DFT results

Task: estimate the HSE06 with spin-orbit coupling, on the junction's k-mesh result for Mg2ZnS3 [#9].
Answer: theoretical band gap of the junction material with spin-orbit coupling 4.07 eV